PbSe (111) with a Sb2Te3 (0001) overlayer was studied in r²SCAN+rVV10, where its work of separation W_sep equals 0.36 J m⁻² and its minimum interfacial distance equals 3.45 Å.
Within r2SCAN, Al4Pd2ScSr (Amm2, #38) is found to have a B_0 of 72 GPa.
Within r2SCAN, PdHgP2O7 (C2/c, #15) is found to have a 5d orbital population per Hg atom (occupied states) of 9.8, a mean energy of the filled mercury 5d states measured from the valence band edge of -5.69 eV, a 4d orbital population per Pd atom (occupied states) of 8.5, a mean energy of the filled palladium 4d states measured from the valence band edge of -1.28 eV, a 3p orbital population per P atom (occupied states) of 1.1 and a mean energy of the filled phosphorus 3p states measured from the valence band edge of -6.58 eV.
AlY4SeS2 (P2/m, #10) was studied in r2SCAN, where its V/N equals 23.4 Å³ per atom.
Within r2SCAN, RhMgCuO4 (Imma, #74) is found to have a magnetic ordering temperature in the mean-field approximation of 288 K, a Curie-Weiss temperature θ_CW of 196 K and a bandwidth of the spin-wave dispersion of 367 meV.
Within r²SCAN+rVV10, Rb3NaSe2 (Ibam) is found to have an effective mass of electrons along the crystallographic a axis of 0.28 m_e, an electron effective mass along the b axis of 0.30 m_e and an effective electron mass in the c direction of 0.31 m_e.
Within r2SCAN, perovskite RhEuO3 is found to have an opposite-spin valence band edge below the VBM of 0.13 eV and an energy of the other spin channel's band edge above the conduction band minimum of 0.91 eV.
Within r²SCAN+U, MnFeO4B (Pnma, #62) is found to have a magnetic moment of 0.00 Bohr magnetons per atom.
Within r2SCAN, SrSF (Cmce) (remark: without LO-TO splitting) is found to have a highest optical phonon frequency at Γ of 494 cm-1.
MnGeO3 (Pbca) was studied in PBE, where its spin magnetic moment of Mn equals 4.06 μB. Measurements on it find an ordered moment of 4.37 μB (orthorhombic, for Mn, 1.1 K, Mn I site).
Bi2MgSc6 (P-62m, #189) was studied in r2SCAN, where its V/N equals 24.6 Å³ per atom.
Within r²SCAN with HSE06 band edges, Al substituting for Sn in pirquitasite (silver zinc tin sulfide) (I-4, #82) (Δμ at the growth limit of lowest defect ΔH_f) is found to have a midgap formation energy of 0.34 eV.
Within LDA, Mo2Ag2Cu (I4mm) (+2.4% uniaxial strain along [001], other dimensions held) is found to have a DOS within ~0.2 eV of E_F of 0.729 states/eV per atom.
Within HSE06 + SOC, holes in ferruccite (NaBF4) (Cmcm) (remark: The holes are so heavy that they may hop rather than move in bands, which the calculation assumes) is found to have a Seebeck coefficient (1e+18 cm⁻³ doping, 300 K) of 824 μV/K, a Seebeck coefficient (1e+19 cm⁻³ doping, 300 K) of 625 μV/K, a Seebeck coefficient (1e+20 cm⁻³ doping, 300 K) of 428 μV/K and a Seebeck coefficient (1e+21 cm⁻³ doping, 300 K) of 235 μV/K.
Sn3P4 (P-43m, #215) was studied in DD-RSH-CAM with spin-orbit coupling, where its calculated minimum direct energy gap less the fundamental gap with the dielectric-dependent range-separated hybrid DD-RSH-CAM equals 0.03 eV.
MgZn4Se2Te3 (R3m) (+2% uniaxial strain along [11-20], other dimensions held) was studied in r2SCAN, where its calculated minimum vertical band gap equals 1.055 eV.
Within r2SCAN, Zn2Ni9V (P4/mmm, #123) is found to have an imaginary part of the interband dielectric function at 3 eV of 13 and an imaginary part of the interband dielectric function at 5 eV of 5.8.
Within HSE06, 27R-SiC (R3m) (-1.5% uniaxial strain along [1-100]) is found to have a calculated minimum vertical band gap of 4.179 eV, a strain energy E_s of 3.648 meV atom⁻¹ and a stress along the uniaxial loading direction (positive for tension) of -7.592 GPa. When unstrained SiC (3C, F-43m) is measured, the smallest direct gap is 6.0 eV (298 K).
BiSc2MoO8 (Cmmm) was studied in r2SCAN, where its elastic stiffness C11 equals 396 GPa, its elastic stiffness C12 equals 18.3 GPa, its elastic stiffness C13 equals 130 GPa, its elastic stiffness C22 equals 308 GPa, its elastic stiffness C23 equals 109 GPa and its elastic stiffness C33 equals 351 GPa.
A neutral Mg-on-In antisite (site 1 of 2) in MgIn2HfO6 (R3) (40-atom cell, from the pure elements) was studied in PBEsol, where its E_f equals -0.22 eV.
Pt7Ni4Co (P-1, #2) was studied in r2SCAN, where its plasma energy ħω_p equals 4.44 eV, its root-mean-square Fermi velocity equals 3.35 ×10⁵ m/s, its electrical resistivity times electron MFP equals 10.3 ×10⁻¹⁶ Ω m², its min. plasma freq. equals 4.08 eV, its maximum plasma frequency equals 4.98 eV and its ρ × λ (best axis) equals 8.64 ×10⁻¹⁶ Ω m².
SnCa2S3 (Immm, #71) was studied in r2SCAN, where its modulus of elasticity in shear equals 35.9 GPa, its E equals 89.8 GPa, its lateral contraction ratio ν equals 0.25, its ρ equals 3.43 g/cc, its incompressibility K equals 60.0 GPa and its universal anisotropy equals 0.75.
IrLa2O6 (P21/c, #14) was studied in r2SCAN, where its Néel temperature T_N equals 46 K, its magnetic ordering temperature in the mean-field approximation equals 65 K, its Curie-Weiss temperature θ_CW equals -98 K, its bandwidth of the spin-wave dispersion equals 14 meV, its spin-wave velocity along the fastest direction equals 8.3 km/s and its velocity of the slowest spin waves equals 3.7 km/s.
Within r2SCAN, AlLa5Te4 (I4/m, #87) is found to have a resistivity ρ at 300 K of 39.7 micro-ohm cm.